Computed values

## lanthanum aluminum germanide [I4₁md], neutral vacant aluminum site, μ_Al at the Al-rich limit
DFT-r2SCAN results
formation enthalpy: 0.54 eV

## TaCo₄Ag [F4̄3m], neutral antisite silver on the tantalum sublattice, 24-atom cell, μ_i = μ_i(pure element)
DFT-PBEsol results
formation enthalpy: 2.71 eV

## Nb₃Mo₁₃ [Amm2], neutral vacant molybdenum site (site 5 of 7), supercell of 32 atoms, under molybdenum-rich conditions
DFT-r2SCAN results
formation enthalpy: 3.41 eV

## Ta₅V₅Si₆ [Amm2], neutral vacant tantalum site (next to 5 Si, 6 Ta and 4 V), 32-atom cell, μ_i = μ_i(pure element)
MACE-MPA-0 (machine-learned potential) results
formation enthalpy: 3.00 eV